Computed values

AlPt6Y2 [No. 12] | r²SCAN | modulus of elasticity in shear 57.4 GPa | E-modulus 155 GPa | ν 0.35 | mass density 14.1 g/cm^3 | modulus of hydrostatic compression 167 GPa | universal anisotropic index 1.0
PdMnO6 [No. 1] | r2SCAN+rVV10 | modulus of elasticity in shear 20.4 GPa | E-modulus 54.2 GPa | ν 0.33 | mass density 4.65 g/cm^3 | modulus of hydrostatic compression 41.9 GPa | universal anisotropic index 10
Fe2GaAl [Pmmm] | r²SCAN | modulus of elasticity in shear 70 GPa
AuSbSe [C2/c] | r2SCAN+rVV10 | modulus of elasticity in shear 24.4 GPa | E-modulus 61.3 GPa | ν 0.25 | mass density 8.97 g/cm^3 | modulus of hydrostatic compression 38.2 GPa | universal anisotropic index 1.6
ZnCd2Te2Se [No. 36] | r2SCAN+rVV10 | modulus of elasticity in shear 17 GPa | E-modulus 45 GPa
ordered Hf0.25Zr0.75O2 [No. 2] | r²SCAN | modulus of elasticity in shear 94.6 GPa | E-modulus 244 GPa | ν 0.29 | mass density 6.84 g/cm^3 | modulus of hydrostatic compression 181 GPa | universal anisotropic index 0.70
V3TiSe8 [No. 166] | r2SCAN+rVV10 | modulus of elasticity in shear 19.6 GPa | E-modulus 50.2 GPa | ν 0.28 | mass density 5.40 g/cm^3 | modulus of hydrostatic compression 33.2 GPa | universal anisotropic index 3.8
A-type praseodymium sesquioxide [No. 164] | r²SCAN | modulus of elasticity in shear 45.7 GPa | E-modulus 123 GPa | ν 0.34 | mass density 6.85 g/cm^3 | modulus of hydrostatic compression 125 GPa | universal anisotropic index 3.1 [measured: density = 7.07 g/cm³ (hexagonal, printed as relative density)]
C2H9N4O4P [No. 9] | r2SCAN+rVV10 | modulus of elasticity in shear 8.1 GPa | E-modulus 21.2 GPa | ν 0.31 | mass density 1.75 g/cm^3 | modulus of hydrostatic compression 16.6 GPa | universal anisotropic index 1.2
Ga5Cu [No. 140] | r²SCAN | modulus of elasticity in shear 26.3 GPa | E-modulus 70.8 GPa | ν 0.34 | mass density 6.87 g/cm^3 | modulus of hydrostatic compression 74.2 GPa | universal anisotropic index 0.47
Cs2S [P63/mmc] | r2SCAN+rVV10 | modulus of elasticity in shear 9.2 GPa | E-modulus 24.1 GPa | ν 0.31 | mass density 4.47 g/cm^3 | modulus of hydrostatic compression 20.1 GPa | universal anisotropic index 1.1 [measured: Cs2S (Pnma): density = 4.19 g/cm³ (direct density measurement), bulk modulus = 6.7 GPa]
Sn2InCaTe4 [No. 10] | r2SCAN+rVV10 | modulus of elasticity in shear 20.7 GPa | E-modulus 53.9 GPa | ν 0.30 | mass density 5.92 g/cm^3 | modulus of hydrostatic compression 45.0 GPa | universal anisotropic index 1.7
Ta4NiP [P4/mcc] | r²SCAN | modulus of elasticity in shear 124 GPa | E-modulus 316 GPa | ν 0.28 | mass density 14.6 g/cm^3 | modulus of hydrostatic compression 235 GPa | universal anisotropic index 0.02
Au2Ag2Mg [No. 12] | r²SCAN | modulus of elasticity in shear 32.1 GPa | E-modulus 87.8 GPa | ν 0.37 | mass density 12.1 g/cm^3 | modulus of hydrostatic compression 110 GPa | universal anisotropic index 1.1
Ag3Sb3O6(PO4)2 [P21/c] | r²SCAN | modulus of elasticity in shear 58.6 GPa | E-modulus 150 GPa | ν 0.28 | mass density 5.91 g/cm^3 | modulus of hydrostatic compression 115 GPa | universal anisotropic index 0.97
In2Pt2Sc [No. 194] | r²SCAN | modulus of elasticity in shear 11 GPa | E-modulus 32 GPa
RuNbSi [No. 46] | r²SCAN | modulus of elasticity in shear 96.5 GPa | E-modulus 256 GPa | ν 0.32 | mass density 8.40 g/cm^3 | modulus of hydrostatic compression 241 GPa | universal anisotropic index 0.83
MnMgSc2 [No. 123] | r²SCAN | modulus of elasticity in shear 32.6 GPa | E-modulus 82.0 GPa | ν 0.26 | mass density 3.28 g/cm^3 | modulus of hydrostatic compression 56.4 GPa | universal anisotropic index 1.8
LaSb3O9 [No. 11] | r²SCAN | modulus of elasticity in shear 85 GPa | E-modulus 212 GPa
K3BiO4 [P-1] | r²SCAN | modulus of elasticity in shear 18.1 GPa | E-modulus 46.9 GPa | ν 0.30 | mass density 4.28 g/cm^3 | modulus of hydrostatic compression 35.9 GPa | universal anisotropic index 1.2
Mg4Sb2N [No. 139] | r²SCAN | modulus of elasticity in shear 23.3 GPa | E-modulus 62.7 GPa | ν 0.34 | mass density 4.35 g/cm^3 | modulus of hydrostatic compression 67.2 GPa | universal anisotropic index 2.0
Mg6SrSi2 [No. 123] | r²SCAN | modulus of elasticity in shear 34.6 GPa | E-modulus 83.5 GPa | ν 0.21 | mass density 2.36 g/cm^3 | modulus of hydrostatic compression 47.6 GPa | universal anisotropic index 0.04
SrCa7Mn6Ti2O23 [P1] | r2SCAN+U | modulus of elasticity in shear 84.7 GPa | E-modulus 218 GPa | ν 0.29 | mass density 4.45 g/cm^3 | modulus of hydrostatic compression 169 GPa | universal anisotropic index 0.15
Bi2PdFeHf2 [No. 122] | r²SCAN | modulus of elasticity in shear 55.8 GPa | E-modulus 146 GPa | ν 0.31 | mass density 12.4 g/cm^3 | modulus of hydrostatic compression 128 GPa | universal anisotropic index 0.07
LaCF [No. 12] | r²SCAN | modulus of elasticity in shear 41.8 GPa | E-modulus 109 GPa | ν 0.30 | mass density 5.67 g/cm^3 | modulus of hydrostatic compression 89.0 GPa | universal anisotropic index 0.19
CuZr4Se4S4 [F-43m] | r²SCAN | modulus of elasticity in shear 32.9 GPa | E-modulus 84.2 GPa | ν 0.28 | mass density 4.92 g/cm^3 | modulus of hydrostatic compression 64.1 GPa | universal anisotropic index 0.17
Mg4V2O9 [P-3c1] | r2SCAN+U | modulus of elasticity in shear 74 GPa | E-modulus 194 GPa
YPdP [Pnma] | r²SCAN | modulus of elasticity in shear 63.9 GPa | E-modulus 163 GPa | ν 0.28 | mass density 6.98 g/cm^3 | modulus of hydrostatic compression 121 GPa | universal anisotropic index 0.17
Hf13TaAs14 [P63] | r²SCAN | modulus of elasticity in shear 74 GPa | E-modulus 189 GPa
Be31ZnO32 [No. 156] | r²SCAN | modulus of elasticity in shear 156 GPa | E-modulus 378 GPa
Heusler FeCo2Ge [No. 225] | r²SCAN | modulus of elasticity in shear 103 GPa | E-modulus 265 GPa
Ga2ZnCu2Pt2 [No. 12] | r²SCAN | modulus of elasticity in shear 50.0 GPa | E-modulus 136 GPa | ν 0.36 | mass density 12.4 g/cm^3 | modulus of hydrostatic compression 157 GPa | universal anisotropic index 0.95